[GGA-PBEsol] Au2In in P6_3/mmc: volume of the conventional unit cell = 111.4 Å³, number of atoms in the cell = 6